* Er6Zn23 (Fm-3m): r2SCAN elastic modulus c11 137 GPa, elastic modulus c12 64.1 GPa, elastic modulus c44 61.4 GPa
* Tl2U3NpO12 (R-3m): r2SCAN U local moment 0.04 μB, Np local moment 2.55 μB
* Ti2NbP (Cmcm): r2SCAN distance between the nearest titanium and phosphorus atoms 2.49 angstrom, distance between the nearest niobium and phosphorus atoms 2.64 angstrom
* Mn3Fe (I4/mmm): r2SCAN L* value 80, CIELAB a* 1, CIELAB b* (+ yellow, − blue) 1, chroma C* 1
* Ba2LuNpO6 (Fm-3m): r2SCAN VB1–VB2 splitting in the spin channel of the VBM 0.66 eV
* La2Zn7Ge (P-4m2): r2SCAN interband imaginary permittivity ε″ at 3 eV 11, interband imaginary permittivity ε″ at 5 eV 8.1
* K3Ir2H9 (P6_3/mmc): r2SCAN calculated minimum vertical band gap in the presence of SOC 2.45 eV
* Li2SrTiO4 (P3_121): r2SCAN size of the Sr NMR quadrupolar coupling C_Q 47.3 MHz, frequency of the uppermost Sr NQR line 7.55 MHz, titanium electric field gradient (V_zz) 3.39 ×10²¹ V/m², titanium electric field gradient (EFG) asymmetry parameter 0.54, size of the Ti NMR quadrupolar coupling C_Q 20.2 MHz, frequency of the uppermost Ti NQR line 4.20 MHz
* Cd4BeSe5 (I-4): HSE06 calculated bandgap 1.92 eV
* double perovskite Sr2AlTaO6 (Fm-3m): r2SCAN calculated direct band gap 4.18 eV, calculated E_g^SOC 4.07 eV
* Cs2Li2TiS4 (P42/mcm): r2SCAN+rVV10 first-order pressure coefficient of the electronic gap -48.1 meV/GPa, calculated dE_g/d ln V 1.13 eV, calculated a_V (lowest direct gap) 0.51 eV, K 23.5 GPa
* CoP4O12 (P-1): r2SCAN+U distance between the nearest phosphorus and oxygen atoms 1.49 angstrom, distance between the nearest cobalt and oxygen atoms 1.92 angstrom
* VSe (P6_3/mmc): r2SCAN E_form -1.06 eV per atom
* Ag6AsCl12 (R-3): r2SCAN+rVV10 average Ag Bader charge 0.75 e, average As Bader charge 1.37 e, average Cl Bader charge -0.49 e
* MgBe2As2 (P-3m1): Boltzmann equation in r2SCAN ratio of coherence conductivity κ_c to total lattice thermal conductivity κ_L at 300 K (BTE with the r2SCAN functional) 1.45 %, κ_L,max/κ_L,min at 300 K (r2SCAN, BTE) 1.63, minimum principal component of κ_ph(300 K) from the BTE at the r²SCAN level 8.27 W m⁻¹ K⁻¹, mean relative spectral width of the phonon modes at 300 K from Boltzmann transport theory at the r²SCAN level 1.23 %, mean phonon thermal conductivity at 300 K calculated with the r2SCAN functional 11.7 W m⁻¹ K⁻¹
* Hf3Ta2S2Se8 (Cm), 2D sheet, 1 layer: r2SCAN+D3(BJ) E_form -1.25 eV per atom